At the r2SCAN+D3(BJ)-ATM level, CdPt5As in P4/mmm shows a volume per atom of 16.2 Å^3/atom.
According to r2SCAN, Sr2Pt4InGe3 in P-4m2 has a worst-axis resistivity scaling figure of merit ρ_0 × λ of 30.4 ×10⁻¹⁶ Ω m².
According to r2SCAN+rVV10, Ruddlesden–Popper Sr3Ti2O7 in I4/mmm has a calculated density of 5.09 g/cm3 and an atomisation energy per atom of 6.43 eV per atom.
At the r2SCAN level, ScNiIr2B in P4/mmm shows a worst-axis resistivity scaling figure of merit ρ_0 × λ of 72.9 ×10⁻¹⁶ Ω m².
According to r2SCAN with HSE06 band edges, interstitial H in K2UO4 in I4/mmm has a free-to-bound emission linewidth at 300 K (hole capture in charge state 0) of 0.65 eV.
According to r2SCAN, Yb3Cu6Sn5 in Immm has an elastic modulus c44 of 47.1 GPa, an elastic modulus c55 of 52.9 GPa and an elastic modulus c66 of 43.5 GPa.
According to HSE06+BSE, KNCO in R3m has an E_b (lowest direct exciton) of 2.443 eV, an E_X (lowest bright state) of 3.668 eV and a n_BSE(589 nm) of 1.557.
At the r2SCAN level, AgAlSeS(110) surface in I212121 (top layer Se, then AgAl, from the bulk band edges) shows a surface electron affinity (EA) of 4.08 eV.
At the r2SCAN+D3 level, amorphous Ge34Si14Sb9Se43 (remark: a learned potential made the glass) shows a ΔE_form of -0.116 eV per atom.
According to r2SCAN, Fe3Al4 in C2/m has a maximum sphere-projected spin moment of 2.41 μ_B.
At the r2SCAN level, a substitutionally disordered alloy of Sc0.75Ti0.25Pd2In in Fm-3m shows a formation energy from the elements of -0.82 eV per atom.
According to OFR2, TlAlS2 in I-4m2 has a volume per atom of 22.5 Å^3/atom.
At the r2SCAN+rVV10 level, CsUH2Br8 in P-1 shows an average net Bader charge per Cs atom of 0.87 e, an average net Bader charge per U atom of 2.26 e, an average net Bader charge per H atom of 0.19 e and an average net Bader charge per Br atom of -0.44 e.
At the r2SCAN level, Ag2IrCl2F4 in P-1 shows an electron DOS effective mass of 30 m_e, a conduction band effective density of states N_c at 300 K of 4.1e+21 cm⁻³, an energy offset of the next same-spin conduction band of 1.61 eV, an effective mass (holes) of 1.3 m_e, a m_dh* of 1.4 m_e and an effective density of states in the valence band at 300 K of 4.4e+19 cm⁻³.
At the r2SCAN+U level, FeAu2ScO6 in C2/c shows a formation energy relative to the convex hull of 133 meV per atom, a calculated density of 8.00 g/cm3 and an E_form (SOC) of -1.425 eV per atom.
According to HSE06 with spin–orbit coupling, electron carriers in Ca2GaNbO6 in C2/m has a 900 K Seebeck coefficient when doped to 1e+18 carriers per cubic centimeter of -785 uV/K, a 900 K Seebeck coefficient when doped to 1e+19 carriers per cubic centimeter of -587 uV/K, a 900 K Seebeck coefficient when doped to 1e+20 carriers per cubic centimeter of -391 uV/K and a 900 K Seebeck coefficient when doped to 1e+21 carriers per cubic centimeter of -209 uV/K.
According to AM05, LaNiCu2(001) surface in P-1 (18.0 Å film) (remark: doubtful: it includes the strain energy of another functional's geometry) has a γ_surf of 1.54 J m⁻².
At the r2SCAN level, NiAs-type FeSb in P63/mmc shows a shear modulus G of 50 GPa.
At the r2SCAN+rVV10 level, Pb2SbBr in R-3m shows a real part of the dielectric constant at a wavelength of 633 nm of 22 and an imaginary permittivity ε″ at 633 nm of 23.
At the r2SCAN level, Tl2Au4S3 in Pmmn shows a Tl phonon band center of 42 cm^-1, an Au phonon band center of 78 cm^-1 and a S phonon band center of 275 cm^-1.
At the r2SCAN level, cubic perovskite RbMgF3 in Pm-3m shows a square root of the per-axis mean-square displacement (MSD) of Rb at 298 K of 0.091 angstrom, a square root of the per-axis mean-square displacement (MSD) of Mg at 298 K of 0.076 angstrom and a square root of the per-axis mean-square displacement (MSD) of F at 298 K of 0.094 angstrom.
According to r2SCAN+rVV10, W(BO3)2 in C2/m has a calculated density of 4.72 g/cm3.
At the r2SCAN with spin–orbit coupling level, Ba2ZrS4 in I4/mmm shows a valence-band spin splitting Δ_v of 0.00 meV, a coefficient α of the SOC-induced valence-band spin splitting of 0.00 eV Å, a spin splitting of the conduction band of 0.00 meV and a coefficient α of the linear-in-k spin splitting in the conduction band of 0.00 eV Å.
At the HSE06 with spin–orbit coupling level, SbAsTe3 in C2/m shows an intrinsic Seebeck coefficient along the least conductive principal axis at 300 K of 234 uV/K, an intrinsic Seebeck coefficient along the least conductive principal axis at 600 K of 165 uV/K and an intrinsic Seebeck coefficient along the least conductive principal axis at 900 K of 104 uV/K.